Simulation summary

| Formula | Space group | System | Functional | Result |
|---|---|---|---|---|
| GaN | - | Ca replacing Ga paired with S replacing N (Ca_{Ga}–S_{N}) | HSE06 | binding energy (positive if they attract) (Ca_Ga(0) + S_N(+1) → Ca_Ga–S_N(+1)) 0.25 eV; binding energy (positive if they attract) (Ca_Ga(-1) + S_N(+1) → Ca_Ga–S_N(0)) 0.46 eV |
| AlN | - | Mg replacing Al paired with the H interstitial (Mg_{Al}–H_{i}) | HSE06 | binding energy (positive if they attract) (Fermi level at the valence band's top) 0.59 eV; binding energy (positive if they attract) (Fermi level at mid-gap) 1.15 eV; binding energy (positive if they attract) (Fermi level at the conduction band's bottom) -0.41 eV; binding energy (positive if they attract) (between neutral defects) 4.54 eV |
| 4H-SiC | - | As replacing Si paired with the O interstitial (As_{Si}–O_{i}) | HSE06 | binding energy (positive if they attract) (As_Si(+1) + O_i(0) → As_Si–O_i(+1)) 0.07 eV; binding energy (positive if they attract) (As_Si(+1) + O_i(-2) → As_Si–O_i(-1)) 0.72 eV |
| monoclinic HfO2 | P21/c, monoclinic | Ca replacing Hf paired with Sr replacing Hf (Ca_{Hf}–Sr_{Hf}) | HSE06 | binding energy (positive if they attract) (Ca_Hf(-2) + Sr_Hf(-2) → Ca_Hf–Sr_Hf(-4)) -0.78 eV |